## cubic HfTiFeCo in F-43m
r2SCAN results
imaginary dielectric function ε_2 (interband only) at 0.5 eV: 34
imaginary dielectric function ε_2 (interband only) at 0.75 eV: 14
imaginary dielectric function ε_2 (interband only) at 1 eV: 16
imaginary dielectric function ε_2 (interband only) at 1.25 eV: 16
imaginary dielectric function ε_2 (interband only) at 1.5 eV: 19
imaginary dielectric function ε_2 (interband only) at 2 eV: 23

## orthorhombic Mg5ZrPd6 in Immm
r2SCAN results
single-crystal elastic constant C11: 171 GPa
single-crystal elastic constant C12: 93.5 GPa
single-crystal elastic constant C13: 58.9 GPa
single-crystal elastic constant C22: 131 GPa
single-crystal elastic constant C23: 96.3 GPa
single-crystal elastic constant C33: 170 GPa

## trigonal Ti9O2N4 in P-3c1, (11-23) face, a half-occupied layer of O2N4 termination above 9 Ti
r2SCAN results
mean in-plane tensile surface stress: 1.2 N/m

## Ta3WMo2 in P4/mmm
MS-B86bl results
average volume per atom: 17 Å³/atom

## rhombohedral MnBr2 in R-3m
r2SCAN+U+rVV10 results
shear modulus: 11.8 GPa
Young's modulus: 30.1 GPa
lateral contraction ratio ν: 0.27
mass density: 4.41 g/cm^3
bulk modulus (K): 19.9 GPa
Ranganathan–Ostoja-Starzewski anisotropy index: 2.3
experiment: MnBr2 (CdI2 type, P-3m1): density = 4.385 g/cm³ (298 K, pycnometry in toluene); MnBr2 (P-3m1): bulk modulus = 18.7 GPa

## orthorhombic NaCuHfTe2S in Cmcm
r2SCAN results
minimum Cu–S interatomic distance: 2.32 Å
minimum Cu–Te interatomic distance: 2.58 Å
minimum Hf–S interatomic distance: 2.64 Å
minimum Na–S interatomic distance: 3.08 Å

## rhombohedral TlDyIn2Cl6 in R3
r2SCAN+rVV10 shifted to the HSE06 gap results
static refractive index n(0): 2.02
electronic part of the relative permittivity (ε_el): 4.07
n at 589 nm: 2.10
optical anisotropy Δn in the long-wavelength limit: 0.026
refractive-index anisotropy at 589 nm: 0.049
Abbe coefficient: 16

## orthorhombic BaPtZn3 in Imma
r2SCAN results
plasma frequency: 2.74 eV
Fermi-surface rms average of v_F: 3.21 ×10⁵ m/s
interconnect figure of merit ρλ: 23.6 ×10⁻¹⁶ Ω m²
ω_p,min: 2.26 eV
Drude plasma energy (maximum over directions): 3.02 eV
ρλ product along the best axis: 18.5 ×10⁻¹⁶ Ω m²

## rhombohedral Ag3ThI8 in R-3m
HSE06 results
calculated band-gap energy: 0.0 eV

## orthorhombic SrLaAu3 in Cmcm, (001) face, 9.1 Å film
PBEsol results
calculated band-gap energy: 0.0 eV

## tetragonal Cd3ZnTe4 in I-42m, Te_Zn
r2SCAN+rVV10 with HSE06 band edges results
remark: further charges may be stable
unpaired electron number in the q = +2 state: 0.00
unpaired electron number in the q = +1 state: 1
unpaired electron number in the q = 0 state: 0.00
unpaired electron number in the q = -2 state: 0.00

## trigonal YScWO6 in P-31c
r2SCAN results
minimum W–O interatomic distance: 1.92 Å
minimum Sc–O interatomic distance: 2.09 Å
minimum Y–O interatomic distance: 2.30 Å

## tetragonal URu2Rh in P4/mmm, 99Ru Mössbauer spectroscopy
r2SCAN results
isomer shift (IS) at the Ru site relative to Ru metal: -0.03 mm/s
ruthenium nuclear quadrupole coupling e²Qq: -0.66 mm/s
EFG V_zz (Ru): -8.51 ×10²¹ V/m²
asymmetry parameter η of the Ru EFG tensor: 0.10

## orthorhombic Ta2V3Mo3 in Immm
r2SCAN results
remark: metallic, and in good metals electrons carry most of the heat
Pugh's ductility index (B/G): 4.07
compressional wave velocity: 5.17 km/s
transverse speed of sound: 2.22 km/s
average elastic wave velocity v_m: 2.51 km/s
characteristic Debye temperature Θ: 302 K
minimum lattice thermal conductivity: 0.87 W/m-K

## orthorhombic C12H8Br2FeN4 in Pnnm
r2SCAN+rVV10 shifted to the HSE06 gap results
refractive index along the a axis at 589 nm: 1.96
index of refraction along b at a wavelength of 589 nm: 2.11
index of refraction along c at a wavelength of 589 nm: 1.64

## monoclinic BaGaSnSb3 in P21/m
PBEsol results
DOS within ~0.4 eV of E_F: 0.255 states/eV per atom